First-principles data

| Compound | Symmetry | Case | Method | Remark | Result |
|---|---|---|---|---|---|
| Na2U2ZrS6 | C2/m, No. 12 | - | DFT-r2SCAN | - | states at the Fermi level 0.12 per eV per atom |
| K4BiF | Cmcm, No. 63 | - | r2SCAN+rVV10 | - | theoretical band gap 0.60 eV |
| Cmcm VB(111) on Pnma Ca2SiO4(100) | - | - | r2SCAN+rVV10 with HSE06 band edges | this method failed a lab check: a barrier's change between two metals on one substrate | electron barrier 2.44 eV; hole barrier 3.49 eV |
| SrPdGe3 | I4mm, No. 107 | - | DFT-r2SCAN | - | resistivity at 300 K (a) 18 μΩ cm; resistivity at 300 K (c) 34 μΩ cm |
| RbSrMnCl5 | C2/c, No. 15 | - | r2SCAN+U+rVV10 | - | theoretical least direct gap 4.74 eV |
| Ba2CuScO4 | P4/mmm, No. 123 | for T = 300 K | DFT-r2SCAN | - | frequency below which heat is carried (50%) 64 cm-1; frequency below which heat is carried (90%) 345 cm-1 |
| LiIn2SbTe2 | I-4m2, No. 119 | ε_biax = +1.5% in the (110) plane | DFT-HSE06 | - | volume 34.2 Å³/atom |
| AuAlS2 | R-3m | neutral S vacancy, 64-atom cell, from the pure elements | DFT-HSE06 | doubtful: it includes the strain energy of another functional's geometry | formation energy 2.25 eV |
| Ba2CoIrGa6 | R-3m, No. 166 | - | DFT-r2SCAN | - | states at the Fermi level per eV per atom of its element (Ba 5d) 0.21; states at the Fermi level per eV per atom of its element (Co 3d) 0.74; states at the Fermi level per eV per atom of its element (Ir 5d) 0.27; states at the Fermi level per eV per atom of its element (Ga 4s) 0.010; states at the Fermi level per eV per atom of its element (Ga 4p) 0.17 |
| B2 IrAl | - | - | PBEsol + spin-orbit coupling | - | electron phonon coupling lambda 0.10; three lowest branches share of lambda 84 %; superconducting temperature 0.00 K; superconducting temperature anisotropic 0.00 K; Sommerfeld coefficient with phonon enhancement 1.0 mJ/(K² mol of formula units); states of both spins at Fermi level 0.20 per eV per atom |
| SnAu | Pm-3m | (110) surface, 7.4 Å film | DFT-PBEsol | - | surface energy 0.50 J/m2 |
| TlAlMo2O8 | P-3m1, No. 164 | - | DFT-r2SCAN | - | field gradient Vzz (Tl) -8.72 ×10²¹ V/m²; field gradient's asymmetry (Tl) 0.00; field gradient Vzz (Al) -0.063 ×10²¹ V/m²; field gradient's asymmetry (Al) 0.00; quadrupole coupling size (Al) 0.223 MHz; highest NQR line (Al) 0.067 MHz |
| Pd8Au2Sn | C2/m | - | DFT-r2SCAN | - | states at the Fermi level 0.63 per eV per atom |
| Pnma TiSi (001)/P4/ncc Sr3SiO5 (101) junction | - | - | r2SCAN+rVV10 | - | shortest distance across 1.73 Å; interface dipole 2.10 eV |
| CsSrAcBr6 | P-31c, No. 163 | - | r2SCAN+rVV10 | - | field gradient Vzz (Cs) 2.12 ×10²¹ V/m²; field gradient's asymmetry (Cs) 0.00; quadrupole coupling size (Cs) 0.176 MHz; highest NQR line (Cs) 0.038 MHz; field gradient Vzz (Sr) 0.169 ×10²¹ V/m²; field gradient's asymmetry (Sr) 0.00 |
| interface between amorphous Y2Zr2O7 and Ge | - | - | DFT-r2SCAN | a learned potential made the glass; this method failed its lab check | insulator density 5.109 g/cm³; insulator's optical permittivity 4.062 |
| β-BeO | - | C_{O} | r2SCAN with HSE06 band edges | - | emission width at 300 K (electron capture at charge 0) 0.91 eV |
| LiAuBr4 | P21/c | - | r2SCAN + spin-orbit coupling | - | valence spin splitting 0.00 meV; valence spin splitting coefficient α 0.00 eV Å; conduction spin splitting 0.00 meV; conduction spin splitting coefficient α 0.00 eV Å |
| LaPd4In2Al | R-3m, No. 166 | - | DFT-r2SCAN | - | electrons per atom (filled shells, La 5d) 1.9; band centre from the Fermi level (filled shells, La 5d) -2.02 eV; electrons per atom (filled shells, La 4f) 0.1; band centre from the Fermi level (filled shells, La 4f) -1.83 eV; electrons per atom (filled shells, Pd 4d) 9.3; band centre from the Fermi level (filled shells, Pd 4d) -3.35 eV |
| CaSiAs2 | I-42d, No. 122 | - | DFT-HSE06 | - | electronic permittivity 9.20; refractive index 3.03; birefringence 0.115; reflectance below the gap 0.254; electronic polarisability 16.9 Å³ per formula unit |
| MgTi2O4 | Imma, No. 74 | - | r2SCAN+U | - | rms displacement along one axis at 0 K (Mg) 0.050 Å; rms displacement along one axis at 0 K (Ti) 0.041 Å; rms displacement along one axis at 0 K (O) 0.054 Å |
| Si2(CN2)N2 | Aea2 | interstitial W | DFT-HSE06 | - | emission width at 300 K (electron capture at charge +1) 0.74 eV |
| Ag3Te2 | P-421m, No. 113 | - | r2SCAN+rVV10 | - | bulk modulus 50 GPa |
| Mn2ScTaO6 | P21/c | - | r2SCAN+U | - | formation energy -2.93 eV/atom |
| Sr6ScGa(BO3)6 | R-3, No. 148 | - | r2SCANh | - | electronic permittivity 3.03; lowest optical vibration at Γ 104 cm⁻¹; highest vibration at Γ, with the longitudinal shift 1367 cm⁻¹ |
| Pnnm Pd2B (110)/Pnma BaH2 (001) junction | - | - | r2SCAN+rVV10 | - | shortest distance across 1.76 Å; interface dipole 2.51 eV |
| YRuPd2B | P4/mmm, No. 123 | - | DFT-r2SCAN | - | nearest neighbours (Ru–B) 2.09 Å; nearest neighbours (Pd–B) 2.13 Å; nearest neighbours (Y–Pd) 2.98 Å |
| Cd2OSe | I-42d, No. 122 | - | DFT-HSE06 | - | theoretical band gap 0.84 eV |
| CsAgIn2I8 | P-3, No. 147 | - | r2SCAN+rVV10 | - | electrons per atom (filled shells, In 5p) 1.6; electrons per atom (filled shells, I 5p) 5.3; band centre from the valence band top (filled shells, I 5p) -1.67 eV |
| LiYRuH6 | F-43m | - | DFT-HSE06 | - | theoretical least direct gap 4.09 eV; theoretical band gap with spin-orbit coupling 3.99 eV |
| Rb2RuONBr5 | Pnma, No. 62 | - | r2SCAN+rVV10 | - | shear modulus 8 GPa; Young's modulus 20 GPa |
| Cu2HgSnTe2S2 | C2, No. 5 | n-type carriers | HSE06 + spin-orbit coupling | - | highest power factor over relaxation time (300 K) 3.4 ×10¹⁰ W/(m K² s); highest power factor over relaxation time (600 K) 12 ×10¹⁰ W/(m K² s); highest power factor over relaxation time (900 K) 22 ×10¹⁰ W/(m K² s) |